DFT results

Formula & Symmetry & Method & Remark & Result \\
\hline
MgIn2Se4 & P-42m & DFT (PBEsol) & - & cell volume V (Z = 1) 194.9 Å³; volume per atom 27.84 Å³ \\
ZnCuRbF$_{6}$ & No. 74 & DFT (r2SCAN) & - & volume of the unit cell 526.0 Å³; number of atoms in the cell 36 \\
ZrAg$_{3}$F$_{7}$ & No. 8 & SevenNet-0 (machine-learned potential) & - & volume of the unit cell (22 atoms) 355.7 Å³ \\
SrNa$_{4}$SeI$_{4}$ & No. 139 & DFT (r2SCAN) & - & cell volume V (20 atoms) 657.0 Å³ \\
HgReO4 & P21/c & r2SCAN+rVV10 & - & conventional cell volume 392.9 Å³; number of atoms in the cell 24; volume per atom 16.37 Å³ \\
Ba4Sr4SiGe3 & P-43m & DFT (r2SCAN) & - & unit cell volume 484.9 Å³; number of formula units Z 1; volume per atom 40.40 Å³ \\
Pd$_{2}$Ru & No. 164 & DFT (PBE) & - & unit cell volume 88.92 Å³; number of formula units Z 2 \\
Fe2Pt4Pd3 & C2/m & SevenNet-0 (machine-learned potential) & - & unit cell volume 265.0 Å³; number of atoms in the cell 18; volume per atom 14.72 Å³ \\
Ta5Re6Si & Cmmm & DFT (PBEsol) & - & unit cell volume (Z = 2) 372.9 Å³ \\
InRuF$_{6}$ & No. 166 & optPBE-vdW & not the ground state & unit-cell volume (hexagonal axes, Z = 3) 378.0 Å³ \\
OsSi$_{4}$P$_{4}$ & No. 1 & DFT (PBEsol) & - & conventional cell volume (Z = 1) 150.0 Å³ \\
TiMoN2 & I41/amd & SevenNet-l3i5 (machine-learned potential) & - & unit-cell volume 160.2 Å³; number of formula units Z 4; volume per atom 10.01 Å³ \\
Al2Ga2N3As & Cm & PET-OMat-S (machine-learned potential) & - & cell volume (16 atoms) 218.9 Å³; volume per atom 13.68 Å³ \\
CuTaTi & No. 129 & hybrid DFT (HSE06) & - & cell volume (Z = 2) 93.71 Å³ \\
Sc$_{2}$SnTe$_{4}$ & No. 160 & vdW-DF-cx & - & volume of the unit cell (hexagonal axes) 636.5 Å³; number of atoms in the cell 21; volume per atom 30.31 Å³ \\
MgRhSn & F-43m & DFT (r2SCAN) & - & unit cell volume (Z = 4) 240.5 Å³ \\
CuCo$_{2}$Zr$_{3}$ & No. 123 & DFT (r2SCAN) & - & unit-cell volume 97.68 Å³; number of atoms in the cell 6 \\
PbMg$_{2}$SiPAs$_{3}$ & No. 1 & SevenNet-0 (machine-learned potential) & - & volume of the conventional unit cell 213.4 Å³; number of atoms in the cell 8; volume per atom 26.67 Å³ \\
Zn$_{8}$CdMo & No. 164 & DFT (r2SCAN) & - & conventional cell volume (Z = 2) 298.2 Å³ \\
MoWS$_{2}$Se$_{2}$ & No. 164 & PET-MAD-S 1.6+D3(BJ) (machine-learned potential) & - & cell volume V 230.8 Å³; number of formula units Z 2; volume per atom 19.23 Å³ \\
AlWMo & No. 107 & optB88-vdW & - & volume of the conventional unit cell 94.33 Å³; number of atoms in the cell 6; volume per atom 15.72 Å³ \\
Pd$_{2}$CoRhAs$_{2}$ & No. 115 & PET-OMat-S (machine-learned potential) & - & unit-cell volume 90.07 Å³; number of atoms in the cell 6 \\
Sn$_{4}$As$_{3}$ & No. 166 & BEEF-vdW & - & unit-cell volume (hexagonal axes) 572.9 Å³; number of formula units Z 3 \\
Al$_{5}$Ga$_{3}$PAs$_{7}$ & No. 160 & PET-OMat-S (machine-learned potential) & - & cell volume (hexagonal axes) 1117 Å³; number of formula units Z 3 \\
V$_{2}$Sc$_{3}$Si$_{3}$ & No. 193 & DFT (PBE) & - & unit cell volume 262.4 Å³; number of atoms in the cell 16 \\
Ir$_{2}$Rh & No. 139 & DFT (LDA) & - & unit-cell volume 82.43 Å³; number of atoms in the cell 6 \\
zinc gallium selenide & No. 25 & DFT (r2SCAN) & - & cell volume 171.3 Å³; number of formula units Z 1 \\
bismuth ferrite & No. 161 & SevenNet-0 (machine-learned potential) & not the ground state & volume of the conventional unit cell (hexagonal axes, Z = 6) 388.2 Å³ \\
Li$_{4}$BN$_{5}$ & No. 10 & DFT (r2SCAN) & - & unit-cell volume (10 atoms) 111.5 Å³; volume per atom 11.15 Å³ \\
TaZrHf$_{3}$S$_{6}$Se$_{4}$ & No. 8 & r2SCAN+D3(BJ) & - & unit-cell volume 686.3 Å³; number of atoms in the cell 30 \\
In3NAsSb & Cm & HSEsol & - & unit cell volume (12 atoms) 298.4 Å³ \\
MoHfN$_{2}$ & No. 156 & DFT (PBEsol) & - & unit cell volume (Z = 3) 128.3 Å³ \\